Simulation summary

r2SCAN with HSE06 band edges gives Ca2Hf7O16 (R-3) (remark: only lower bounds) a p-type pinning energy E_pin(p) − E_VBM of 1.51 eV and an n-type pinning energy below the conduction band minimum of 0.87 eV.

r2SCAN with HSE06 band edges gives Cu2SrGeSe4 (Ama2) a p-type pinning energy E_pin(p) − E_VBM of -0.03 eV and an n-type pinning energy below the conduction band minimum of 0.87 eV.

r2SCAN with HSE06 band edges gives ZrMg6O8 (Fm-3m) (remark: The perfect crystal gains by a distortion that a defect or a carrier set off in another calculation, so it is probably unstable at 0 K, and these numbers are for the undistorted form) a p-type pinning energy E_pin(p) − E_VBM of 2.83 eV and an n-type pinning energy below the conduction band minimum of 1.39 eV.

r2SCAN with HSE06 band edges predicts that W2O11P2 (Pnma) has a p-type pinning energy E_pin(p) − E_VBM of 1.96 eV.

r2SCAN+rVV10 with HSE06 band edges gives ZnCaBaP2 (Cmc21) a p-type pinning energy E_pin(p) − E_VBM of -0.31 eV and an n-type pinning energy below the conduction band minimum of -0.37 eV.